Computed values

With r2SCAN, we obtain for double perovskite Ba2YSbO6 a bulk modulus of 144 GPa.
With r²SCAN+U, we obtain for RbCaPuBr6 (P-31c, No. 163) a nearest neighbours (Pu–Br) of 2.89 Å, a nearest neighbours (Ca–Br) of 2.90 Å and a nearest neighbours (Rb–Br) of 3.46 Å.
With HISS+SOC, we obtain for CuGaGe(110) surface (F-43m, No. 216) (thickness t = 6.1 Å) a density of states within about 0.2 eV of the Fermi level of 0.438 states/eV per atom.
With r²SCAN with spin–orbit coupling, we obtain for holes in InB3O6 (C2, No. 5) a highest power factor over relaxation time (300 K) of 6.7 ×10¹⁰ W/(m K² s), a highest power factor over relaxation time (600 K) of 12 ×10¹⁰ W/(m K² s) and a highest power factor over relaxation time (900 K) of 14 ×10¹⁰ W/(m K² s).